DFT results

formula & symmetry & system & method & remark & result \\
\hline
KAuS & Cmcm & - & r2SCAN+rVV10 & - & energy spacing of the two uppermost valence bands 0.70 eV \\
Hg$_3$GeS$_2$F$_6$ & C2/m & - & r²SCAN & - & distance to the convex hull 0.0 meV per atom; energy of cohesion 3.08 eV per atom; ρ$_{calc}$ 6.81 g cm⁻³; SOC-corrected formation energy -1.712 eV per atom \\
Ti-Ni-Au-Zn compound TiNiAuZn & F$\bar{4}$3m & - & r²SCAN & - & formation energy -0.32 eV per atom \\
zirconium vanadium oxide ZrVO$_4$ & P2/c & - & GW (G0W0 from r2SCAN) & - & calculated smallest direct band-gap energy E$_g$,dir 1.94 eV; calculated band-gap energy (incl. SOC) 1.86 eV; Z$_{VBM}$ 0.70; Z factor at the conduction band edge 0.70 \\
Cs2InSn2Br7 & I4/mmm & - & HSE06 & - & calculated E$_{gap}$ 1.43 eV \\
strontium oxide SrO$_3$ & Aea2 & hydrogen interstitial defect & r2SCAN with HSE06 band edges & - & number of unpaired electrons (q = 0) 1; number of unpaired electrons (q = -1) 0.00 \\
La$_8$Sb$_4$AsSe$_3$ & R$\bar{3}$m & - & r2SCAN+rVV10 & - & reflectance at a wavelength of 450 nm 33 %; reflectance at a wavelength of 550 nm 31 %; reflectance at a wavelength of 633 nm 31 %; reflectance at a wavelength of 650 nm 30 % \\
BaSrLa2Ir & P4/mmm & - & r²SCAN & - & formation energy -0.32 eV per atom \\
Ta-Ti-V-Pd compound TaTiV$_5$Pd & Immm & - & PET-OMat-S (machine-learned potential) & without LO-TO splitting & ω$_{max}$(Γ) 263 1/cm \\
Pt-Cu compound Pt$_5$Cu$_3$ & Cmmm & - & GAM & - & DOS within ~0.2 eV of E$_F$ 0.882 states/eV per atom \\
Zr$_4$Si$_4$Te$_2$SeS & I4mm & - & PET-OMat-S (machine-learned potential) & - & formation energy -0.96 eV per atom \\
Na-Sr-Tl compound Na$_2$Sr$_2$Tl & I4/mmm & - & r²SCAN & - & ρλ along the worst axis 21.4 ×10⁻¹⁶ Ω m² \\
lanthanum rhodium iridium silicide LaRhIrSi$_2$ & I$\bar{4}$m2 & - & r²SCAN & - & free-carrier plasma energy without interband screening 4.05 eV; minimum unscreened ħω_p over polarizations 3.26 eV; energy of the lowest plasmon mode 15.17 eV; total solar absorptance of an opaque surface 48 %; T$_{vis}$ of a 10 nm film 31 %; width of the hyperbolic frequency range 0.00 eV \\
CaCuF5 & P21/c & - & r²SCAN & - & net spin moment 0.00 Bohr magnetons per atom \\
calcium titanium nickel arsenide Ca$_2$TiNi$_3$As$_4$ & P$\bar{4}$m2 & - & r²SCAN & - & net spin moment 0.03 Bohr magnetons per atom \\
Fe$_6$SbSi & P4/mmm & - & SOGGA11 & - & DOS within ~0.2 eV of E$_F$ 0.918 states/eV per atom; spin polarization around the Fermi energy -22.16 %; maximum atom-resolved spin moment 2.681 μB \\
LaSb$_3$S$_6$ & P2$_1$/m & - & AMSET without the carriers' screening of phonons (r2SCAN's bands fitted to HSE06's, with spin-orbit coupling) & - & AMSET-calculated electron mobility μ$_e$ at room temperature 23 cm² V⁻¹ s⁻¹; (S²σ)_max (n-type, T = 300 K, AMSET) 2.5 μW/(cm K²); AMSET-predicted Seebeck coefficient α at room temperature for 10¹⁹ cm⁻³ electron doping -242 μV/K; maximum figure of merit zT under electron doping at room temperature using an assumed lattice thermal conductivity 0.07; electron mobility μ$_e$ at room temperature along the second-highest-mobility axis (AMSET) 19 cm² V⁻¹ s⁻¹; Fröhlich scattering rate for electrons in the pristine material at room temperature 145.7 per ps \\
MgCoP4O12 & C2/c & - & r2SCAN+U & - & mean vibrational wavenumber of the Mg sublattice 312 1/cm; mean vibrational wavenumber of the Co sublattice 211 1/cm; mean vibrational wavenumber of the P sublattice 645 1/cm; mean vibrational wavenumber of the O sublattice 537 1/cm \\
KIF & I4/mmm & - & r2SCAN+rVV10 & - & average volume per atom 26.9 Å^3/atom \\
potassium indium chloride K$_3$In$_2$Cl$_5$ & I4/mmm & - & PBEsol & - & calculated direct gap E$_g$,dir 1.750 eV \\
TaWRh4Ni2 & P1 & - & PET-OMat-S (machine-learned potential) & - & formation energy -0.37 eV per atom \\
Ta-Ni-Cu compound TaNi$_4$Cu & F$\bar{4}$3m & - & r²SCAN & - & mean Bader effective charge Q$_B$ of Ta 1.44 e; mean Bader effective charge Q$_B$ of Ni -0.35 e; mean Bader effective charge Q$_B$ of Cu -0.03 e \\
Fe-Cu-Ga compound FeCu$_2$Ga$_4$ & I4/mmm & -3% (100) biaxial strain, out-of-plane dimension fixed & PBEsol & without LO-TO splitting & ω$_{max}$(Γ) 338 1/cm \\
Ni-Cu-Al compound NiCu$_4$Al$_5$ & C2/m & (10$\bar{1}$)-oriented surface, spin-unpolarized & r²SCAN & - & surface energy γ 1.55 J/m2 \\